DFT results

Compound  Space group  Method  Remark  Result
ScAgGe  P6̄2m  HSE06+SOC  -  intrinsic carrier concentration ni at T = 300 K 2.1e+20 cm^-3; intrinsic carrier concentration ni at T = 600 K 2.8e+20 cm^-3; intrinsic carrier concentration ni at T = 900 K 3.8e+20 cm^-3
CuInZrSe₃  Cmcm  r2SCAN+SOC  The undoped crystal's own electrons and holes change the coefficient by 10 μV/K or more up to 10¹⁹ per cm³ at 600 K and up to 10²⁰ at 900 K, and the second set's often at heavier doping and lower temperature too. Those values hang on the gap, and on giving electrons and holes the same relaxation time. r2SCAN usually makes a gap too narrow. HSE06 gives these bands a gap of 0.78 eV  intrinsic carrier concentration ni at T = 300 K 4.5e+15 cm^-3; intrinsic carrier concentration ni at T = 600 K 1.4e+18 cm^-3; intrinsic carrier concentration ni at T = 900 K 1.3e+19 cm^-3
C6H3CsN2O6  P-1  r2SCAN+SOC  The holes are so heavy that they may hop rather than move in bands, which the calculation assumes  intrinsic carrier concentration ni at T = 900 K 3.9e+16 cm^-3
Y₄N₂Te₂S  C2/m  r2SCAN+SOC  The undoped crystal's own electrons and holes change the coefficient by 10 μV/K or more up to 10¹⁸ per cm³ at 900 K, and the second set's often at heavier doping and lower temperature too. Those values hang on the gap, and on giving electrons and holes the same relaxation time. r2SCAN usually makes a gap too narrow. HSE06 gives these bands a gap of 1.51 eV  intrinsic carrier concentration ni at T = 600 K 2.1e+15 cm^-3; intrinsic carrier concentration ni at T = 900 K 1.6e+17 cm^-3
SrCaZnSb₂  Cmc2₁  r2SCAN+SOC  The undoped crystal's own electrons and holes change the coefficient by 10 μV/K or more up to 10¹⁹ per cm³ at 600 K and up to 10¹⁹ at 900 K, and the second set's often at heavier doping and lower temperature too. Those values, of which some even have their sign reversed, hang on the gap, and on giving electrons and holes the same relaxation time. r2SCAN usually makes a gap too narrow. HSE06 gives these bands a gap of 0.42 eV  intrinsic carrier concentration ni at T = 300 K 3.2e+16 cm^-3; intrinsic carrier concentration ni at T = 600 K 1.3e+18 cm^-3; intrinsic carrier concentration ni at T = 900 K 6.3e+18 cm^-3
CuNbF₆  Fm3̄m  HSE06+SOC  The electrons are so heavy that they may hop rather than move in bands, which the calculation assumes  intrinsic carrier concentration ni at T = 900 K 5.4e+16 cm^-3
vacancy-ordered double perovskite Cs₂PtBr₆  -  r2SCAN+SOC  The undoped crystal's own electrons and holes change the coefficient by 10 μV/K or more up to 10¹⁸ per cm³ at 900 K, and the second set's often at heavier doping and lower temperature too. Those values hang on the gap, and on giving electrons and holes the same relaxation time. r2SCAN usually makes a gap too narrow. HSE06 gives these bands a gap of 2.20 eV  intrinsic carrier concentration ni at T = 900 K 6.6e+16 cm^-3
TaO₂  Pbca  HSE06+SOC  -  intrinsic carrier concentration ni at T = 300 K 4.8e+15 cm^-3; intrinsic carrier concentration ni at T = 600 K 1.6e+18 cm^-3; intrinsic carrier concentration ni at T = 900 K 1.4e+19 cm^-3